DFT results

With r²SCAN, we obtain for MAX-phase GaTa₂C (+1.2% [1-100] uniaxial strain) a c-axis lattice parameter of 13.48 Å, a ρ of 12.94 g cm⁻³, a mean nearest-neighbour distance of 2.333 Å, a shortest bond length from Ta to its first coordination sphere of 2.177 Å, a maximum first-shell Ta–neighbour separation r_max of 2.188 Å and an average Poisson strain of -0.337 %. When unstrained GaTa2C (P63/mmc) is measured, c = 13.57 Å (X-ray diffraction) and the density is 13.01 g/cm³ (X-ray diffraction).
With r²SCAN, we obtain for the Pd₂Ge/3C-SiC(110) metal-semiconductor junction an interface energy E_int of 2.15 J/m².
With HSE06, we obtain for O vacancy in β-V2O5 (P21/m) (site 2e at 0.68 0.25 0.0) (remark: further charges may be stable) a (2+/+) defect level above the top of the valence band of 1.49 eV and a (2+/+) defect level below the bottom of the conduction band of 1.40 eV.
With r2SCAN+rVV10, we obtain for TaCl₄F (I-4, No. 82) a zz component of the Ta electric-field-gradient tensor in its principal axis system of -14.5 ×10²¹ V/m², a quadrupole asymmetry parameter for tantalum of 0.48, a modulus of the tantalum nuclear quadrupole coupling e²Qq/h of 1113 MHz, a highest zero-field quadrupole resonance frequency of the Ta nuclei of 233 MHz, a zz component of the F electric-field-gradient tensor in its principal axis system of 12.1 ×10²¹ V/m² and a quadrupole asymmetry parameter for fluorine of 0.26.
With LDA, we obtain for the (110) face of BaYIn₂ intermetallic (P4/mmm, No. 123) (13.8 Å slab) a mean density of states in a window of roughly ±0.2 eV centred on EF of 0.815 states/eV per atom.
With r²SCAN, we obtain for Lu₂SiS (R-3m, No. 166) a lowest ω_opt(Γ) (< 0 if imaginary) of 96.03 cm-1.
With r²SCAN, we obtain for calcium platinum silicide (Ca₂Pt₃Si) (P6₃/mmc, No. 194) a zz component of the Ca electric-field-gradient tensor in its principal axis system of 0.15 ×10²¹ V/m², a quadrupole asymmetry parameter for calcium of 0.00, a modulus of the calcium nuclear quadrupole coupling e²Qq/h of 0.147 MHz and a highest zero-field quadrupole resonance frequency of the Ca nuclei of 0.032 MHz.
With r2SCAN+rVV10, we obtain for Hg2SnSiAs4 (I-4) a ρ of 6.80 g cm⁻³, an E_compound − E_competing phases of 31 meV/atom, a cohesion energy of 2.79 eV/atom and a density of states at the Fermi level of 0.00 per eV per atom.
With r²SCAN, we obtain for ordered Zr₀.₇₅Ti₀.₂₅ (Pmmn, No. 59) a shortest Zr–Ti distance of 3.08 Å and a smallest zirconium–zirconium separation d_min of 3.08 Å.
With r2SCAN+rVV10, we obtain for PO₂F (P2₁2₁2₁, No. 19) a F_vib including zero-point energy at 50 K of 97 meV/atom, a F_vib including zero-point energy at 100 K of 95 meV/atom, a F_vib including zero-point energy at 200 K of 85 meV/atom, a F_vib including zero-point energy at 298 K of 69 meV/atom and a F_vib including zero-point energy at 1000 K of -164 meV/atom.
With rVV10, we obtain for C₃H₁₂AlN (R3m, No. 160) (biaxial ε∥ = +1.2%, (11-20) plane) (remark: doubtful) a directionally averaged hole effective mass (harmonic mean) of 2.969 m₀.
Calculations on copper indium hafnium sulfide (CuInHfS₃) (Cmcm, No. 63) with r2SCAN shifted to the HSE06 gap yield a zero-frequency electronic refractive index of 3.08, an ε∞ of 9.46, a refractive index at 589 nm of 3.49, a zero-frequency electronic birefringence Δn(0) of 0.131, a birefringence (λ = 589 nm) of 0.241 and a direct absorption onset at α = 1 μm⁻¹ of 1.68 eV.
Calculations on the (100) face of ScNbCo₂Bi₂ intermetallic (Pmn2₁, No. 31) (ScNbCo₂Bi₂-terminated, with ScNbCo₂Bi₂ beneath) with r²SCAN yield a shift of the outer Sc atoms toward the vacuum, relative to the slab midplane of -0.06 Å, a shift of the outer Nb atoms toward the vacuum, relative to the slab midplane of -0.28 Å and a shift of the outer Bi atoms toward the vacuum, relative to the slab midplane of 0.26 Å.
Calculations on Ba6PdAu (R-3) with r²SCAN (remark: metallic, and in good metals electrons carry most of the heat) yield a ratio of bulk modulus to shear modulus of 1.81, a speed of longitudinal sound waves of 2.26 km s⁻¹, a transverse acoustic velocity of 1.27 km s⁻¹, an average speed of sound of 1.42 km s⁻¹, a Debye temperature (ΘD) of 113 K and a κL,min of 0.19 W/mK.
Calculations on the NbOCl₂ homobilayer with r2SCAN+rVV10 (remark: this method failed a lab check: normal stiffness) yield a kn of 40.5 GPa/nm.
With r²SCAN, we obtain for CuDy₃SiSe₇ (P6₃, No. 173) a total (electronic + ionic) dielectric constant of 16.3.
With r²SCAN, we obtain for a neutral H interstitial in MgCdZn8Te10 (P1) (40-atom cell) a calculated energy gap between occupied and unoccupied states of 0.000 eV.
Calculations on barium americium tantalum oxide (Ba₂AmTaO₆) (C2/m, No. 12) with r2SCAN shifted to the HSE06 gap yield a zero-frequency electronic refractive index of 2.02, an ε∞ of 4.08, a refractive index at 589 nm of 2.07, a zero-frequency electronic birefringence Δn(0) of 0.048, a birefringence (λ = 589 nm) of 0.067 and an Abbe number of 20.
With HSE06, we obtain for yttrium scandium indium nitride (YScIn₂N₄) (P4mm, No. 99) (biaxial ε∥ = -1%, (001) plane) a lowest ω_opt(Γ) (< 0 if imaginary) of 111.2 cm-1.
Calculations on lanthanum iron oxide (La₃FeO₇) (Cmcm, No. 63) with r2SCAN+U yield a La 5d projected DOS at the Fermi level (states/eV per La atom) of 0.011, a La 4f projected DOS at the Fermi level (states/eV per La atom) of 0.018, a Fe 3d projected DOS at the Fermi level (states/eV per Fe atom) of 0.11 and an O 2p projected DOS at the Fermi level (states/eV per O atom) of 0.29.
With r²SCAN, we obtain for ordered SrMg₀.₅Zn₃.₅ (P-4m2, No. 115) an energy below which phonons contribute half of the electrical resistivity at 77 K of 8.9 meV.
With PBEsol, we obtain for AlB2N2P (I-4m2) (+3% uniaxial strain along [001]) a calculated bandgap of 0.91 eV.
Calculations on NiP2TeO8 (P21/m) with r2SCAN+U yield an average Ni Bader charge of 1.46 e, an average P Bader charge of 3.87 e, an average Te Bader charge of 2.57 e and an average O Bader charge of -1.47 e.
With HSE06, we obtain for a random solid solution of Ag₀.₅Cu₀.₅GaO₂ (R-3m, No. 166) a calculated energy gap including spin-orbit interaction of 2.13 eV, a calculated minimum direct band gap over the sampled k-points of 4.30 eV and a calculated bowing constant of the band gap of 0.47 eV.